First-principles data

## strontium silver hydride (Sr3Ag2H9) [#164]
PBEsol results
calculated density: 4.80 g cm⁻³
Fermi-level density of states: 0.21 per eV per atom

## lithium yttrium silicide (LiY2Si2) [#127]
PBE results
calculated density: 3.73 g cm⁻³
signed distance to the hull of all other phases (positive above): 48 meV atom⁻¹
E_coh per atom: 4.49 eV per atom
Fermi-level density of states: 0.63 per eV per atom

## SrSn4 intermetallic [#63]
r2SCAN results
calculated density: 6.45 g cm⁻³
signed distance to the hull of all other phases (positive above): 69 meV atom⁻¹
E_coh per atom: 3.26 eV per atom
Fermi-level density of states: 0.47 per eV per atom

## lead vanadium oxide (PbV2O6) [#12]
r²SCAN+rVV10 results
calculated density: 5.45 g cm⁻³
signed distance to the hull of all other phases (positive above): 12 meV atom⁻¹
E_coh per atom: 5.67 eV per atom
measured: PbV2O6 (Pnma): density 5.88 g/cm³

## vanadium tungsten oxide (V2WO6) [#162]
r²SCAN+rVV10 results
calculated density: 7.00 g cm⁻³
E_coh per atom: 6.50 eV per atom
Fermi-level density of states: 0.281 per eV per atom
measured: V2WO6 (P42/mnm): density 6560 kg/m³

## sodium palladium hydride (NaPdH3) [#221]
r2SCAN results
calculated density: 4.80 g cm⁻³
signed distance to the hull of all other phases (positive above): -60 meV atom⁻¹
E_coh per atom: 2.74 eV per atom
Fermi-level density of states: 0.12 per eV per atom

## Cl2CuMg2O2 [#139]
r2SCAN results
calculated density: 3.27 g cm⁻³
signed distance to the hull of all other phases (positive above): 374 meV atom⁻¹
E_coh per atom: 3.87 eV per atom

## W7Al2 intermetallic [#139], non-spin-polarized
r2SCAN results
calculated density: 15.85 g cm⁻³
E_coh per atom: 6.89 eV per atom
Fermi-level density of states: 0.80 per eV per atom